DFT results

Au1 Bi1 Yb1 (space group #186)
functional: r²SCAN
electron–phonon mass-enhancement parameter λ: 0.27
percentage of the electron-phonon coupling constant λ from the three lowest branches: 46 %
critical temperature for superconductivity: 0.00 K
superconducting critical temperature Tc (anisotropic calculation): 0.00 K
renormalized Sommerfeld coefficient γ0(1 + λep): 2.6 mJ/(K² mol of formula units)
N(EF) for both spins: 0.29 per eV per atom

Ga4 Mg1 Yb1 (space group #187)
functional: r²SCAN
electron–phonon mass-enhancement parameter λ: 0.17
percentage of the electron-phonon coupling constant λ from the three lowest branches: 28 %
critical temperature for superconductivity: 0.00 K
superconducting critical temperature Tc (anisotropic calculation): 0.00 K
renormalized Sommerfeld coefficient γ0(1 + λep): 4.0 mJ/(K² mol of formula units)
N(EF) for both spins: 0.24 per eV per atom